Compound; Symmetry; Functional; Result
HfZrMoCu; P4mm; r2SCAN; "volume of the conventional unit cell 71.02 Å³; number of formula units Z 1"
Al2EuNiZn; Fmm2; HSE06; volume of the unit cell (Z = 4) 381.1 Å³
W3Se4; R-3; PBEsol; "unit-cell volume (hexagonal axes) 868.8 Å³; number of atoms in the cell 42; volume per atom 20.69 Å³"
ordered In0.25Al0.75; Cmmm; r2SCAN; cell volume V (8 atoms) 148.2 Å³